DFT results

- Sc2Pd3Au2 (C2/m): DFT (r2SCAN) mean Bader effective charge QB of Sc 1.66 e, mean Bader effective charge QB of Pd -0.55 e, mean Bader effective charge QB of Au -0.84 e
- Zr2Pt3NiSi4 (P-4m2), neutral Ni vacancy, 40-atom cell: SOGGA (remark: doubtful: the average over energy may be far from the value at the Fermi level itself, and can even change the other way) DOS within ~0.4 eV of EF 0.373 states/eV per atom
- HfTi7Sn16O32 (I222): DFT (r2SCAN) G 18 GPa, Young's modulus E 49 GPa
- NaBa4B3N6 (Im-3m): DFT (r2SCAN) number of electrons in occupied 5p states per Ba atom 6.0, occupied Ba 5p band center relative to the valence band maximum -11.92 eV, number of electrons in occupied 2p states per B atom 1.6, occupied B 2p band center relative to the valence band maximum -2.92 eV, number of electrons in occupied 2p states per N atom 4.5, occupied N 2p band center relative to the valence band maximum -2.17 eV